DFT results

crystal; symmetry; functional; remark; result
WFe2O6; No. 136; r²SCAN+U; -; net magnetic moment 0.00 μB/formula unit
Cs3(P2O2F10)(PF6); P-1; r²SCANh; -; total spin moment per formula unit 0.00 μB
NiCoMn2Sb2; No. 115; DFT (PBE); -; magnetic moment per formula unit 7.00 μB
NiNCl2; C2/m; r²SCAN+U+rVV10; -; net magnetic moment 2.0 μB/formula unit
Ni4ErP2; No. 136; DFT (r2SCAN); 4f moments left out; magnetic moment 0.00 μB/formula unit
Na2Si2O5; Ccc2; DFT (PBEsol); -; net magnetic moment 0.00 μB/formula unit
V2KBr3Cl3; No. 8; DFT (PBEsol); another spin order may be lower; magnetic moment 5.00 μB/formula unit
VMg5O6; No. 12; mBEEF; other calculations of this phase find no net moment; magnetic moment 3.0 μB/formula unit
Li2Cs3GeAsP2; No. 12; rev-vdW-DF2; -; total magnetic moment per formula unit 0.00 μB
Li9Ti2Ag7; P4mm; DFT (r2SCAN); -; magnetic moment per formula unit 0.00 μB
Cu3Pt2Ta2O12; Pn-3; r²SCAN+U; the magnetic order is undecided; net moment per formula unit 3.00 μB
AuGdEuTe3; No. 11; r²SCAN+rVV10; -; net moment per formula unit 14.00 μB
NiZnGeO4; No. 91; hybrid DFT (HSE06); -; total spin moment 0.00 μB/formula unit
Cs3AuGe4; Pmmn; DFT (r2SCAN); -; M_tot per f.u. 0.00 μ_B
Zn2Mg3O5; No. 166; DFT (r2SCAN); -; total magnetic moment 0.00 μB per formula unit
GdY3Ni4Sb4; P-43m; SCAN; another spin order may be lower; net magnetic moment 7.01 μB per formula unit
Ni3Co5Si2Ge2; No. 25; DFT (r2SCAN); "doubtful; another spin order may be lower"; magnetic moment 1.85 μB per formula unit
AuCs3F6; No. 87; r²SCAN+rVV10; -; total spin moment per formula unit 0.00 μB
Ti2CaN3; No. 71; DFT (r2SCAN); -; magnetic moment 0.00 μB/formula unit
TcReTe4; No. 2; r²SCAN+rVV10; -; magnetic moment 0.00 μB/formula unit
SrTl2P4O12; No. 82; DFT (r2SCAN); -; total magnetic moment 0.00 μB per formula unit
Ba3TiMo2O9; C2; r²SCAN+U; -; magnetic moment 0.00 μB/formula unit
Au2TbCa2As2; No. 166; DFT (r2SCAN); 4f moments left out; total spin moment per formula unit 0.00 μB
Fe2CoGa; Fm-3m; DFT (PBE); -; net moment 5.69 μB/formula unit
Fe2CsP5O16; No. 7; r²SCAN+U; -; M_tot per f.u. 0.00 μ_B
CuZr8N8S5; P3m1; DFT (r2SCAN); -; magnetic moment per formula unit 0.00 μB
InGa3Nb12O36; Cm; r²SCANh; -; M_tot per f.u. 0.00 μ_B
Pt15B16As; Cm; DFT (r2SCAN); -; total magnetization 0.00 μB per formula unit
C15 TaCo2; Fd-3m; DFT (r2SCAN); -; total spin moment per formula unit 3.1 μB
AgIrO3; Pmma; DFT (r2SCAN); the magnetic order is undecided; net moment 0.27 μB/formula unit
Fe10B4GaGe; I422; MVS; another spin order may be lower; total magnetization 24.60 μB per formula unit
Mn3CrSn2P6O24; No. 1; r²SCAN+U; -; total magnetic moment 0.00 μB/formula unit